{"compound": "LaRh3SnB", "space_group": "Cmcm", "method": "r2SCAN", "optical absorption per unit volume of a small spherical particle in water between 400 and 700 nm [μm²/μm³]": 15, "optical absorption per unit volume of a small spherical particle in water between 700 and 1350 nm [μm²/μm³]": 4.9}
{"compound": "Mg2PdPt", "space_group": "I4/mmm", "method": "r2SCAN", "optical absorption per unit volume of a small spherical particle in water between 400 and 700 nm [μm²/μm³]": 23, "optical absorption per unit volume of a small spherical particle in water between 700 and 1350 nm [μm²/μm³]": 3.8}
{"compound": "Hf2CuSi", "space_group": "P21/m", "method": "r2SCAN", "optical absorption per unit volume of a small spherical particle in water between 400 and 700 nm [μm²/μm³]": 20, "optical absorption per unit volume of a small spherical particle in water between 700 and 1350 nm [μm²/μm³]": 7.1}
{"compound": "Hf3PdPt2ZnIn2", "space_group": "Amm2", "method": "r2SCAN", "optical absorption per unit volume of a small spherical particle in water between 400 and 700 nm [μm²/μm³]": 12, "optical absorption per unit volume of a small spherical particle in water between 700 and 1350 nm [μm²/μm³]": 4.5}
{"compound": "CaRh6Si4", "space_group": "P-6m2", "method": "r2SCAN", "optical absorption per unit volume of a small spherical particle in water between 400 and 700 nm [μm²/μm³]": 15, "optical absorption per unit volume of a small spherical particle in water between 700 and 1350 nm [μm²/μm³]": 4.5}
{"compound": "Pr2Ni2In", "space_group": "P4/mbm", "method": "r2SCAN", "optical absorption per unit volume of a small spherical particle in water between 400 and 700 nm [μm²/μm³]": 17, "optical absorption per unit volume of a small spherical particle in water between 700 and 1350 nm [μm²/μm³]": 5.2}
{"compound": "SrTiRh", "space_group": "P4/nmm", "method": "r2SCAN", "optical absorption per unit volume of a small spherical particle in water between 400 and 700 nm [μm²/μm³]": 19, "optical absorption per unit volume of a small spherical particle in water between 700 and 1350 nm [μm²/μm³]": 6.2}
{"compound": "NbPt3", "space_group": "Pmmn", "method": "r2SCAN", "optical absorption per unit volume of a small spherical particle in water between 400 and 700 nm [μm²/μm³]": 6.9, "optical absorption per unit volume of a small spherical particle in water between 700 and 1350 nm [μm²/μm³]": 3.4}
{"compound": "Mo2Rh3Ir3", "space_group": "Amm2", "method": "r2SCAN", "optical absorption per unit volume of a small spherical particle in water between 400 and 700 nm [μm²/μm³]": 5.6, "optical absorption per unit volume of a small spherical particle in water between 700 and 1350 nm [μm²/μm³]": 2.8}
{"compound": "Cu2AuSiS4", "space_group": "I-42m", "method": "r2SCAN", "optical absorption per unit volume of a small spherical particle in water between 400 and 700 nm [μm²/μm³]": 2.6, "optical absorption per unit volume of a small spherical particle in water between 700 and 1350 nm [μm²/μm³]": 15}
{"compound": "LaAlSi", "space_group": "I-4m2", "method": "r2SCAN", "optical absorption per unit volume of a small spherical particle in water between 400 and 700 nm [μm²/μm³]": 16, "optical absorption per unit volume of a small spherical particle in water between 700 and 1350 nm [μm²/μm³]": 5.6}
{"compound": "Zr3Al2", "space_group": "P42/mnm", "method": "r2SCAN", "optical absorption per unit volume of a small spherical particle in water between 400 and 700 nm [μm²/μm³]": 16, "optical absorption per unit volume of a small spherical particle in water between 700 and 1350 nm [μm²/μm³]": 6.7}